DFT results

Crystal & Space group & Theory & Remark & Result \\
\hline
calcium metaphosphate & No. 14 & r2SCAN meta-GGA & - & unit cell volume 919.4 Å³; number of atoms in the cell 72 \\
WSSe & No. 160 & CHGNet 0.3.0+D3(BJ) (machine-learned potential) & - & cell volume (hexagonal axes) 166.4 Å³; number of formula units Z 3 \\
Bi2Nb4Ta9K & No. 129 & r2SCAN meta-GGA & - & unit cell volume (Z = 2) 736.6 Å³; volume per atom 23.02 Å³ \\
bcc indium & - & DFT-LDA & - & conventional cell volume (2 atoms) 48.78 Å³; volume per atom 24.39 Å³ \\
Hf3ZrS8 & C2/m & PBE+D3(BJ) & - & conventional cell volume 518.1 Å³; number of formula units Z 2; volume per atom 21.59 Å³ \\
Nb6Ti2Zr & No. 69 & DFT (PBEsol) & doubtful: it relaxed to a cell whose proportions differ from the given one's by over 8% & unit cell volume 639.1 Å³; number of atoms in the cell 36 \\
Mn4AsPo2 & No. 139 & r2SCAN meta-GGA & - & unit cell volume 359.0 Å³; number of atoms in the cell 14 \\
ordered Ba0.5Sr0.5GeN2 & No. 82 & AM05 & - & unit cell volume 243.1 Å³; number of atoms in the cell 16 \\